| Formula | Symmetry | Theory | Shear modulus [GPa] | Young's modulus [GPa] | Poisson ratio | Density [g/cm³] | Hydrostatic bulk modulus [GPa] | Universal anisotropy index |
|---|---|---|---|---|---|---|---|---|
| PdSiSeS2 | C2/m | r2SCAN+rVV10 | 12.7 | 33.1 | 0.30 | 4.24 | 22.8 | 5.8 |